First-principles data

With r2SCAN+rVV10 with HSE06 band edges, we obtain for the cubic iron (100)/anti-K2NiF4-type Ca₄Bi₂O (001) interface (remark: this method failed a lab check: a barrier's change between two metals on one substrate) an E_c − E_F at the interface of 0.403 eV and an E_F − E_v at the interface of 0.520 eV.
Calculations on nickel disilicide on a silicon (110) substrate, with segregated Cl with r2SCAN with HSE06 band edges (remark: this method failed its lab check) yield an E_c − E_F at the interface of 0.27 eV and an E_F − E_v at the interface of 0.85 eV.
Calculations on the orthorhombic Ru₅Si₃ (100)/cubic sodium selenide (111) interface with r2SCAN+rVV10 with HSE06 band edges (remark: this method failed a lab check: a barrier's change between two metals on one substrate) yield an E_c − E_F at the interface of 0.798 eV and an E_F − E_v at the interface of 2.15 eV.
With r2SCAN+rVV10 with HSE06 band edges, we obtain for the body-centered cubic tungsten (100)/MoSi2-type OsAl₂ (001) interface (remark: this method failed a lab check: a barrier's change between two metals on one substrate) an E_c − E_F at the interface of 0.752 eV and an E_F − E_v at the interface of 0.283 eV.
Calculations on Ho₀.₉Ge₀.₁O₁.₅₅ in contact with single-layer tungsten diselenide with r2SCAN with hybrid band edges (remark: a learned potential made the glass; this method failed its lab check; 4f levels left out) yield an electron barrier height of 2.484 eV and a hole barrier height of 1.325 eV.
With r2SCAN+rVV10 with HSE06 band edges, we obtain for Fm-3m TiN(100) on Fdd2 TiP2S6(110) (remark: this method failed a lab check: a barrier's change between two metals on one substrate) an E_c − E_F at the interface of 0.353 eV and an E_F − E_v at the interface of 1.97 eV.
Calculations on Fm-3m Al(111) on C2/m Y2Si2O7(010), fit 3 with r2SCAN+rVV10 with HSE06 band edges (remark: this method failed a lab check: a barrier's change between two metals on one substrate) yield an E_c − E_F at the interface of 2.31 eV and an E_F − E_v at the interface of 4.31 eV.
Calculations on ruthenium dioxide on an InAlP₂ (001) substrate with r2SCAN with HSE06 band edges (remark: this method failed a lab check: a barrier's change between two contacts on one III–V crystal; this method failed a lab check: a barrier's change between two nitrides or other such compounds on Si or Ge) yield an E_c − E_F at the interface of 1.41 eV and an E_F − E_v at the interface of 0.821 eV.
With r2SCAN+rVV10 with HSE06 band edges, we obtain for Rh(111) on BaO(001) (rock salt structure) an E_c − E_F at the interface of 1.77 eV.
With r2SCAN+rVV10 with HSE06 band edges, we obtain for Ir(111) on SrO(110) (rock salt structure) an E_c − E_F at the interface of 2.30 eV.
Calculations on ScAg on a gallium nitride (10-10) substrate with r2SCAN with HSE06 band edges (remark: this method failed its lab check) yield an E_c − E_F at the interface of 0.46 eV and an E_F − E_v at the interface of 2.69 eV.
With r2SCAN+rVV10 with HSE06 band edges, we obtain for the cubic titanium carbide (100)/monoclinic lanthanum tantalate (001) interface (remark: this method failed a lab check: a barrier's change between two metals on one substrate) an E_c − E_F at the interface of 1.70 eV and an E_F − E_v at the interface of 3.29 eV.
Calculations on Hf₀.₆Ta₀.₄O₁.₃₄N₀.₅₇ in contact with silicon with r2SCAN with hybrid band edges (remark: a learned potential made the glass; this method failed its lab check) yield an electron barrier height of 0.429 eV and a hole barrier height of 2.562 eV.
With r2SCAN with HSE06 band edges, we obtain for ScPd on an O-terminated diamond (110) substrate (remark: this method failed its lab check) an E_c − E_F at the interface of 4.23 eV and an E_F − E_v at the interface of 1.06 eV.
With r2SCAN with hybrid band edges, we obtain for Y₀.₇B₀.₃O₁.₅ in contact with 4H-SiC (remark: a learned potential made the glass; this method failed a lab check: barrier for electrons) an electron barrier height of 0.802 eV.
Calculations on the tetragonal Ti₄O₅ (100)/trigonal BaMg₂P₂ (10-11) interface with r2SCAN+rVV10 with HSE06 band edges (remark: this method failed a lab check: a barrier's change between two metals on one substrate) yield an E_c − E_F at the interface of 0.00791 eV and an E_F − E_v at the interface of 1.75 eV.
With r2SCAN+rVV10 with HSE06 band edges, we obtain for the α-Tl (10-10)/orthorhombic rhodium(III) oxide (010) interface (remark: this method failed a lab check: a barrier's change between two metals on one substrate) an E_c − E_F at the interface of 1.16 eV and an E_F − E_v at the interface of 1.40 eV.
With r2SCAN+rVV10 with HSE06 band edges, we obtain for tantalum (110)/calcium fluoride (110) an E_c − E_F at the interface of 2.70 eV.
Calculations on rhodium germanide on an indium arsenide (110) substrate with r2SCAN with HSE06 band edges (remark: this method failed a lab check: a barrier's change between two contacts on one III–V crystal; this method failed a lab check: a barrier's change between two nitrides or other such compounds on Si or Ge) yield an E_c − E_F at the interface of -0.38 eV and an E_F − E_v at the interface of 0.63 eV.
Calculations on the antifluorite dirhodium phosphide (111)/C-type lutetium pyrosilicate (110) interface with r2SCAN+rVV10 with HSE06 band edges (remark: this method failed a lab check: a barrier's change between two metals on one substrate) yield an E_c − E_F at the interface of 2.61 eV and an E_F − E_v at the interface of 4.11 eV.
With r2SCAN+rVV10 with HSE06 band edges, we obtain for P6/mmm VB2(10-12) on F-43m BN(110) (remark: this method failed a lab check: a barrier's change between two metals on one substrate) an E_c − E_F at the interface of 3.07 eV and an E_F − E_v at the interface of 2.72 eV.
With r2SCAN+rVV10 with HSE06 band edges, we obtain for monolayer arsenene on TiC(100) (remark: this method failed a lab check: a barrier's change between two contacts, against spectra) an E_c − E_F at the interface of 0.706 eV and an E_F − E_v at the interface of 1.40 eV.
With r2SCAN+rVV10 with HSE06 band edges, we obtain for single-layer germanium monosulfide in contact with titanium nitride (100) (remark: this method failed a lab check: a barrier's change between two contacts, against spectra) an E_c − E_F at the interface of 0.323 eV and an E_F − E_v at the interface of 2.076 eV.
Calculations on lutetium on an AlGaAs₂ (110) substrate with r2SCAN with HSE06 band edges (remark: this method failed a lab check: a barrier's change between two contacts on one III–V crystal; this method failed a lab check: a barrier's change between two nitrides or other such compounds on Si or Ge) yield an E_c − E_F at the interface of 0.64 eV and an E_F − E_v at the interface of 1.09 eV.